DFT results

1. W-Ag-Ni compound WAg₂Ni (P4/mmm): PET-OMat-S (machine-learned potential) (remark: without LO-TO splitting) highest phonon wavenumber at q = 0 (without LO–TO splitting) 238 cm-1
2. CuC₃N₂H₄Cl₃ (P1̄): r²SCAN+rVV10 mean atoms-in-molecules (AIM) charge on Cu 1.01 e, mean atoms-in-molecules (AIM) charge on C 0.34 e, mean atoms-in-molecules (AIM) charge on N -0.84 e, mean atoms-in-molecules (AIM) charge on H 0.37 e, mean atoms-in-molecules (AIM) charge on Cl -0.60 e
3. hafnium tin oxide (HfSnO₄) (I4₁/amd): GGA-PBEsol lowest optical phonon frequency at Γ (imaginary shown as negative) 54.06 cm-1
4. ScZn on a 6H-SiC (0001) substrate: r²SCAN energy per unit interface area 1.52 J m⁻²
5. orthorhombic yttrium tungstate: r²SCAN vib. free energy (50 K) 67 meV per atom, vib. free energy (100 K) 64 meV per atom, vib. free energy (200 K) 49 meV per atom, vib. free energy (298 K) 27 meV per atom, vib. free energy (600 K) -77 meV per atom, vib. free energy (1000 K) -269 meV per atom
6. sodium strontium protactinium sulfide (Na₃Sr₂PaS₆) (C2/m): r²SCAN+rVV10 volume per atom 24.4 Å³/atom
7. Ca-Sc-Au-Ga compound CaScAu₂Ga₂ (P3̄m1): r²SCAN real permittivity ε′ at 633 nm 3.1, imaginary part of the relative permittivity at 633 nm 20
8. Au-Ag compound Au₇Ag₂ (P3̄1m), neutral missing Au atom (next to 2 Ag and 10 Au), 27 atoms per supercell: r²SCAN (remark: doubtful) density of states N(E) averaged over approximately EF ± 0.4 eV 0.319 states/eV per atom
9. lithium niobium oxide (Li₂Nb₄O₁₁) (C2/m), (401̄) face, O termination above Li (out of LiO), half a plane of Nb, 2 O, O (out of LiO) and Nb, from the bulk band edges: r²SCAN+rVV10 VBM depth below vacuum 7.53 eV
10. praseodymium uranium selenide (Pr₂USe₅) (Pnma): r²SCAN+rVV10 shifted to the HSE06 gap long-wavelength index of refraction 2.88, high-frequency dielectric constant 8.30, index of refraction at 589 nm 3.26, birefringence Δn at long wavelengths 0.164, refractive-index anisotropy at 589 nm 0.451, direct optical absorption onset E_onset at 1 μm⁻¹ 1.48 eV
11. C₁₅H₁₃Cl₂NOS (P1̄): r²SCAN+rVV10 distance to the convex hull 274 meV per atom, cohesive energy 4.89 eV atom⁻¹, D_calc 1.57 g/cm³
12. potassium thallium sulfide (KTlS₄) (P1): HSE calculated minimum vertical gap between the valence and conduction bands 1.18 eV, calculated SOC-corrected band gap 1.03 eV, calculated Eg^dir (with SOC) 1.03 eV
13. Pd2Pt8In (C2/m): r²SCAN average interband dielectric loss factor ε″ over the 800–2500 nm band 79
14. amorphous Nb0.6Sc0.4O2.1 on GaN: r²SCAN with hybrid band edges (remark: a learned potential made the glass; this method failed a lab check: barrier for electrons) conduction band discontinuity (barrier for electrons) 1.101 eV
15. Mg-Zr-In compound MgZr₉In₂ (P4/mmm): r²SCAN bulk resistivity times mean free path along the axis where the product is largest 17.3 ×10⁻¹⁶ Ω m²
16. Hf-Sc-Ru compound HfScRu (Pmmm), uniaxial strain ∥ [010]: +1.5%: r²SCAN a-axis lattice constant 4.541 angstrom, b-axis length 4.657 angstrom, unit-cell parameter c 10.68 angstrom, D_calc 9.542 g/cm³, mean nearest-neighbour distance 2.813 angstrom, min. Sc–1NN distance 2.736 angstrom